{"formula": "ZrCl2 (zirconium(II) chloride)", "sg": "P6_3/mmc, no. 194", "xc": "r2SCAN+rVV10", "net moment per formula unit [μB]": 0.00}
{"formula": "BC3N3Sr2", "sg": "Cm, no. 8", "xc": "r2SCAN+rVV10", "net moment per formula unit [μB]": 0.00}
{"formula": "F6GaRb3", "sg": "Fm-3m, no. 225", "xc": "r2SCAN", "net moment per formula unit [μB]": 0.00}
{"formula": "InGaSiTeSe", "sg": "P3m1", "xc": "r2SCAN", "net moment per formula unit [μB]": 0.00}
{"formula": "Ge2Ni2Sc", "sg": "I4/mmm, no. 139", "xc": "r2SCAN", "net moment per formula unit [μB]": 0.00}
{"formula": "Co2KNa2O4", "sg": "Fdd2, no. 43", "xc": "r2SCAN", "remark": "another spin order may be lower", "net moment per formula unit [μB]": 1.00}
{"formula": "Al5GaMn4", "sg": "C2/m, no. 12", "xc": "PBEsol", "net moment per formula unit [μB]": 8.08}
{"formula": "Co(IO3)2 (cobaltous iodate)", "sg": "P3, no. 143", "xc": "r2SCAN+U", "remark": "the magnetic order is undecided", "net moment per formula unit [μB]": 0.00}
{"formula": "Au2MnS3SiTe", "sg": "Cm, no. 8", "xc": "PBEsol", "remark": "another spin order may be lower", "net moment per formula unit [μB]": 4.99}
{"formula": "CsLuN6Y2Zr2", "sg": "P-3m1, no. 164", "xc": "PBEsol", "net moment per formula unit [μB]": 0.00}
{"formula": "AuTe3Tl", "sg": "P2_1/m, no. 11", "xc": "r2SCAN+rVV10", "net moment per formula unit [μB]": 0.00}
{"formula": "Mg4NiRh", "sg": "I422", "xc": "r2SCAN+rVV10", "net moment per formula unit [μB]": 0.00}